DFT results

r²SCAN with hybrid band edges predicts that the GaN–amorphous B$_{0.8}$Mg$_{0.2}$O$_{1.4}$ interface (remark: a learned potential made the glass) has a valence band lineup (semiconductor measured from the insulator) of 1.617 eV. DFT (r2SCAN) predicts that Y$_4$AgInO (yttrium silver indium oxide) (space group Cmcm) has an optical absorption per unit volume of a small spherical particle in water between 400 and 700 nm of 23 μm²/μm³ and an optical absorption per unit volume of a small spherical particle in water between 700 and 1350 nm of 4.8 μm²/μm³. DFT (r2SCAN) predicts that La$_2$RhPt$_3$As$_4$ (lanthanum rhodium platinum arsenide) (space group P$\bar{4}$m2) has an ε″ (interband, 0.5 eV) of 48, an ε″ (interband, 0.75 eV) of 46, an ε″ (interband, 1 eV) of 30, an ε″ (interband, 1.25 eV) of 18, an ε″ (interband, 1.5 eV) of 15 and an ε″ (interband, 2 eV) of 17. DFT (r2SCAN) gives intermetallic Ag$_8$Zn (space group I4/mmm) an elastic stiffness constant C$_{11}$ of 155 GPa, an elastic stiffness constant C$_{12}$ of 66.2 GPa, an elastic stiffness constant C$_{13}$ of 95.2 GPa, an elastic stiffness constant C$_{33}$ of 125 GPa, an elastic stiffness constant C$_{44}$ of 44.9 GPa and an elastic stiffness constant C$_{66}$ of 14.5 GPa. PBEsol+DMFT predicts that $\mathrm{Cr_{Si}}$ in Ag$_2$ZnSiO$_4$ (space group Pc) (on 1 of 4 sublattice sites) has a largest paramagnetic-state d-shell local moment at long times of 1.852 Bohr magnetons and a maximum instantaneous local moment of a d shell of 2.231 Bohr magnetons. r²SCAN shifted to the HSE06 gap gives LiTl4F5 (space group I4/m) a direct absorption onset at α = 1 μm⁻¹ of 4.02 eV, a calculated absorption onset relative to the band gap of 0.76 eV, a direct absorption onset at α = 10 μm⁻¹ of 4.14 eV, an α at 589 nm (direct transitions only) of 0.00 per μm and a limiting efficiency of a 0.5-micrometre-thick solar cell based on the direct absorption spectrum of 0.1 %. hybrid DFT (HSE06) predicts that the (001) surface plane of NaLiCO$_3$ (space group P1) (Li termination above 2 Li, from the bulk band edges) has an E$_{vac}$ − E$_{CBM}$ of 0.24 eV. DFT (r2SCAN) predicts that Fe$_2$Si$_3$ (iron silicide) (space group P$\bar{3}$m1) has an electric field gradient V$_{zz}$ at Fe of 0.73 ×10²¹ V/m² and a η$_Q$(Fe) of 0.00. DFT (r2SCAN) predicts that Hf$_2$TiN$_3$ (hafnium titanium nitride) (space group P$\bar{3}$m1) has a mass per unit volume of 11.30 g/cm³, an energy relative to competing phases of 43 meV per atom, a cohesive energy of the solid of 7.18 eV per atom and a D(E$_F$) of 0.34 per eV per atom. r²SCAN+U predicts that Co2O3 (space group R-3) has a net spin moment of 0.00 μB per atom. DFT (r2SCAN) predicts that MgAl$_2$O$_4$ (magnesium aluminum oxide) (space group R3m) has a mean Mg Bader volume of 4.8 Å³, a mean Al Bader volume of 3.3 Å³ and a mean O Bader volume of 13.6 Å³. DFT (r2SCAN) predicts that neptunium-237 Mössbauer spectra of LiLaNpO$_5$ (lithium lanthanum neptunium oxide) (space group C2/c) has a δ$_{IS}$ (Np, rel. to NpAl$_2$) of -63 mm/s.